First-principles data

Calculations on Cs2RbUS4 [P2/m] with r²SCAN+rVV10 yield a net magnetization of 0.00 μB per atom.

With DFT-r2SCAN, we obtain for Y2Fe2Ni15 [R-3m, #166] a net magnetization of 0.70 μB per atom.

With DFT-r2SCAN, we obtain for Y4In2O [P2_1/m, #11] a net magnetization of 0.04 μB per atom.

Calculations on MnGeO3 [Pbca] with PBE+U (remark: in its own antiferromagnetic order) yield a net magnetization of 0.00 μB per atom.

Experiment gives CoMnO3 (R-3) a saturation moment per atom of 0.144 μB (ilmenite, extrapolated to 0 K and infinite field). With DFT (LDA), we obtain for CoMnO3 [R-3] a net magnetization of 0.00 μB per atom.

Calculations on TiV2O6 [Cm, #8] with r²SCAN+U yield a net magnetization of 0.00 μB per atom.

With r²SCAN+rVV10, we obtain for Pb2B2O5 [P1] a net magnetization of 0.00 μB per atom.

With DFT-HSE06, we obtain for Ac3AlO6 [Cmc2_1, #36] a net magnetization of 0.00 μB per atom.

Calculations on NiAl3Ge [R3m, #160] with DFT-r2SCAN yield a net magnetization of 0.00 μB per atom.

Calculations on Hg3SeS2 [Cc, #9] with DFT-r2SCAN yield a net magnetization of 0.00 μB per atom.

Calculations on Mg2TiON2 [P-3m1] with DFT-r2SCAN yield a net magnetization of 0.00 μB per atom.

With DFT-r2SCAN, we obtain for NiPd8Pt2 [C2/m, #12] a net magnetization of 0.39 μB per atom.

Calculations on BiScTe3 [R3m, #160] with vdW-DF-cx yield a net magnetization of 0.00 μB per atom.

Calculations on WO3 [P-3c1, #165] with DFT-HSE06 yield a net magnetization of 0.00 μB per atom.

Calculations on Sb4MnSe8 [R-3m, #166] (+2.4% (0001) biaxial strain) with DFT-HSE06 (remark: doubtful: the run may have ended in a false, metastable or unconverged electronic or spin state) yield a net magnetization of 0.33 μB per atom.

With r²SCAN+U+rVV10, we obtain for FeI2 [C2/m, #12] a net magnetization of 0.00 μB per atom.

With DFT-r2SCAN, we obtain for TaNiPd6 [I4/mmm, #139] a net magnetization of 0.00 μB per atom.

With DFT-HSE06, we obtain for Ag2Ga2Al7BS16 [C2, #5] a net magnetization of 0.00 μB per atom.

With DFT-r2SCAN, we obtain for BaReF8 [P4/nmm, #129] a net magnetization of 0.00 μB per atom.

With DFT-r2SCAN, we obtain for Hf3Au4Sn4 [Cm, #8] a net magnetization of 0.00 μB per atom.

Calculations on CsK2MnO4 [I-42m] with DFT-r2SCAN yield a net magnetization of 0.25 μB per atom.

With r²SCAN+rVV10, we obtain for Ho6WO12 [R-3] (remark: 4f moments left out) a net magnetization of 0.00 μB per atom.

Calculations on LaGdZn6Si3 [P-6, #174] with DFT-r2SCAN yield a net magnetization of 0.00 μB per atom.

Calculations on ScMgNb [P4/nmm, #129] with DFT-r2SCAN yield a net magnetization of 0.00 μB per atom.

With DFT-r2SCAN, we obtain for Mn3Sb2 [R-3m, #166] a net magnetization of 0.00 μB per atom.

Calculations on LiPaICl4 [C2/m, #12] with r²SCAN+rVV10 yield a net magnetization of 0.00 μB per atom.

With r²SCAN+U, we obtain for MnTi2O6 [Fddd, #70] a net magnetization of 0.00 μB per atom.

Calculations on Zr3Co2CuAl3 [P-62m, #189] with DFT-r2SCAN yield a net magnetization of 0.00 μB per atom.

With r²SCAN+rVV10, we obtain for K2USb2S6 [C2/m, #12] a net magnetization of 0.00 μB per atom.

With DFT-r2SCAN, we obtain for La2NiPd4As3 [P-4m2, #115] a net magnetization of 0.00 μB per atom.

Calculations on Zr6GeTa2O18 [P21] with DFT-r2SCAN yield a net magnetization of 0.00 μB per atom.

With r²SCAN+U+rVV10, we obtain for CsCoBr3 [C2/m, #12] a net magnetization of 0.00 μB per atom.